Computed values

ordered W0.5Mo0.5Rh3 [P-6m2] / r2SCAN / plasma frequency: 4.70 eV / rms Fermi velocity: 3.86 ×10⁵ m/s / resistivity times mean free path: 9.56 ×10⁻¹⁶ Ω m² / lowest plasma frequency: 4.57 eV / highest plasma frequency: 4.95 eV / resistivity times mean free path along best axis: 8.04 ×10⁻¹⁶ Ω m²
WFe2Ni [P4/mmm], +0.8% biaxial strain in the (001) plane / LDA (remark: doubtful) / energy relative to the unstrained cell: 1.693 meV/atom / mean in-plane stress, positive in tension: 3.041 GPa
C14H15NO3S [P21] / r2SCAN+rVV10 / gap slope with pressure: -134 meV/GPa / computed gap slope with log volume: 1.49 eV / computed least direct gap slope with log volume: 1.48 eV / hydrostatic bulk modulus: 11.1 GPa
LaPaO4 [I41/amd] / r2SCAN / magnetic moment: 0.00 μB per atom
CaCu2Sc2O6 [C2/m] / r2SCAN+U / magnetic moment: 0.00 μB per atom
SiH4 [C2/c], at 2 GPa / HSE06+D3(BJ) / computed band gap: 6.28 eV
ordered Mg0.25Cd0.5Zn0.25Se [P1] / r2SCAN / computed band gap: 1.67 eV
CuSn2S4 [I41/amd] / PBEsol / lattice constant a: 7.444 Å / lattice constant c: 10.52 Å